Simulation summary

Crystal & Symmetry & Method & CIE L* & a* & Color parameter b* & C*_ab \\
\hline
Ti2CrNiIr2Al2 & P-4m2 & r2SCAN meta-GGA & 76 & 1 & 4 & 4 \\
Ca2YSn9 & P4/mmm & r2SCAN meta-GGA & 92 & -1 & 4 & 5 \\
Pt3InSb2 & Cmcm & r2SCAN meta-GGA & 82 & -2 & 4 & 5 \\
Y6AsP3S2 & C2/m & r2SCAN meta-GGA & 56 & 0.00 & -9 & 9 \\
Ca3Mg3In2 & P-62m & r2SCAN meta-GGA & 85 & 3 & 4 & 5 \\
Pd8Si2Bi & C2/m & r2SCAN meta-GGA & 79 & 0.00 & 3 & 3 \\
Sr2Pd3SnGe4 & P-4m2 & r2SCAN meta-GGA & 78 & 3 & 8 & 8 \\
BaPb2As2 & R-3m & r2SCAN+rVV10 & 73 & 0.00 & -6 & 6 \\
Mg5Ga4Sn & P4/mmm & r2SCAN meta-GGA & 88 & 10 & -4 & 11 \\
Zr4CSb2P & P-3m1 & r2SCAN meta-GGA & 76 & -4 & 5 & 6 \\
Ti3Ni2Si4 & C2/m & r2SCAN meta-GGA & 75 & 1 & 3 & 3 \\
Sr2Ir2Ga2B & C2/m & r2SCAN meta-GGA & 70 & 2 & -2 & 3 \\
Ba3Au2Zn4 & C2/m & r2SCAN meta-GGA & 84 & -4 & 8 & 9 \\
Sc2BiN & P4/nmm & r2SCAN meta-GGA & 71 & -1 & -2 & 2 \\
BaCu4As3 & P4/mmm & r2SCAN meta-GGA & 67 & 14 & 23 & 27 \\
SrPd5Ag7 & Imm2 & r2SCAN meta-GGA & 78 & 1 & 4 & 5 \\
Sr3Ag2Al4 & C2/m & r2SCAN meta-GGA & 78 & 4 & 1 & 4 \\
Zr4NiN2 & Cmcm & r2SCAN meta-GGA & 74 & 2 & 1 & 3 \\
Zn3Al4 & C2/m & r2SCAN meta-GGA & 95 & 0.00 & 0.00 & 0.00 \\
Y6GaP2Se3 & C2/m & r2SCAN meta-GGA & 57 & 6 & -3 & 7 \\
ZrNiRuZn & Pmmm & r2SCAN meta-GGA & 82 & -2 & 8 & 8 \\
Hf3Al4C6 & R-3m & r2SCAN meta-GGA & 59 & 10 & 0.00 & 10 \\
LaAu4Al4 & P42/nmc & r2SCAN meta-GGA & 82 & 0.00 & 3 & 3 \\
Pt2Mo-type MoNi2 & Immm & r2SCAN meta-GGA & 83 & -1 & -2 & 2 \\
La2PtP2 & P63/mmc & r2SCAN meta-GGA & 68 & -1 & 5 & 6 \\
La2Mo2C3 & C2/m & r2SCAN meta-GGA & 73 & 4 & 6 & 7 \\
ScZn11Al & C2/m & r2SCAN meta-GGA & 86 & -1 & -2 & 2 \\
Mg2ZrPd2 & Cmmm & r2SCAN meta-GGA & 79 & 2 & 4 & 5 \\
Lu5Ir2 & C2/c & r2SCAN meta-GGA & 73 & 1 & 1 & 2 \\
CaIrAuGa2 & P4/nmm & r2SCAN meta-GGA & 83 & 1 & 0.00 & 1 \\
Sc3Cu2Zn4 & C2/m & r2SCAN meta-GGA & 77 & 7 & 8 & 10 \\
MnCoZn & I4mm & r2SCAN meta-GGA & 75 & 1 & 0.00 & 1 \\